At the DFT-HSE06 level, Rb5Hg2F12 in C2/m, No. 12 shows a max abs(m) in F atomic spheres of 0.48 μB and a max abs(m) in Hg atomic spheres of 0.16 μB.
At the DFT-HSE06 level, MnPuCl5 in C2/c, No. 15 shows a max abs(m) in Pu atomic spheres of 4.73 μB and a max abs(m) in Mn atomic spheres of 4.36 μB.